Simulation summary

We ran r2SCAN+SOC on F7 La1 Si1 [P21/c, no. 14] and found that its VB spin splitting is 0.00 meV, its valence-band spin-splitting strength αv is 0.00 eV Å, its CB spin splitting is 0.00 meV and its SOC-induced spin-splitting parameter α (conduction band) is 0.00 eV Å.
When GeSi12C [R3m] is calculated with GFN1-xTB (tight binding), the density of states N(E) averaged over approximately EF ± 0.4 eV is 0.109 states/eV per atom.